Zn2IrNi9 [#123]
functional: r2SCAN meta-GGA
ε2^inter(3 eV): 12
ε2^inter(5 eV): 5.9

PbPd2Er2 [#127]
functional: r2SCAN meta-GGA
ε2^inter(3 eV): 14
ε2^inter(5 eV): 6.5

SrPd4Bi12 [Im-3]
functional: r2SCAN+rVV10
ε2^inter(0.5 eV): 106
ε2^inter(0.75 eV): 56
ε2^inter(1 eV): 40
ε2^inter(1.25 eV): 38
ε2^inter(1.5 eV): 37
ε2^inter(2 eV): 21

PtMo2Ti3 [#123]
functional: r2SCAN meta-GGA
ε2^inter(3 eV): 17
ε2^inter(5 eV): 14

Y3Ni4Ge4 [Immm]
functional: r2SCAN meta-GGA
ε2^inter(3 eV): 7.9
ε2^inter(5 eV): 8.5

YMg5Ag [Cmcm]
functional: r2SCAN meta-GGA
ε2^inter(3 eV): 9.0
ε2^inter(5 eV): 2.0

Cu2Ni7Y3 [#166]
functional: r2SCAN meta-GGA
ε2^inter(0.5 eV): 98
ε2^inter(0.75 eV): 74
ε2^inter(1 eV): 55
ε2^inter(1.25 eV): 38
ε2^inter(1.5 eV): 30
ε2^inter(2 eV): 19

Au6HfY2 [#12]
functional: r2SCAN meta-GGA
ε2^inter(3 eV): 11
ε2^inter(5 eV): 9.5

Ni21Sb2P6 [#225]
functional: r2SCAN meta-GGA
ε2^inter(0.5 eV): 95
ε2^inter(0.75 eV): 55
ε2^inter(1 eV): 49
ε2^inter(1.25 eV): 29
ε2^inter(1.5 eV): 22
ε2^inter(2 eV): 17

Ga4Zr8CN3 [#164]
functional: r2SCAN meta-GGA
ε2^inter(3 eV): 13
ε2^inter(5 eV): 7.3

Zr6Ru5Zn [Immm]
functional: r2SCAN meta-GGA
ε2^inter(3 eV): 20
ε2^inter(5 eV): 14

GaPd2Ba2 [#166]
functional: r2SCAN+rVV10
ε2^inter(3 eV): 7.0
ε2^inter(5 eV): 3.6